Computed values

Formula & Space group & Method & Cell volume V (Z = 2) [Å³] \\
\hline
PbN3Cl & P21/m & r²SCAN & 171.7 \\